{"compound": "iron vanadium sulfide Fe2VS3", "space_group": "P2_1/m", "method": "r2SCAN+rVV10", "average partial charge on iron by Bader partitioning [e]": 0.75, "average partial charge on vanadium by Bader partitioning [e]": 1.33, "average partial charge on sulfur by Bader partitioning [e]": -0.94}
{"compound": "lanthanum rhodium titanium oxide LaRhTiO6", "space_group": "C2", "method": "r2SCAN", "average partial charge on lanthanum by Bader partitioning [e]": 2.29, "average partial charge on rhodium by Bader partitioning [e]": 1.83, "average partial charge on titanium by Bader partitioning [e]": 2.31, "average partial charge on oxygen by Bader partitioning [e]": -1.07}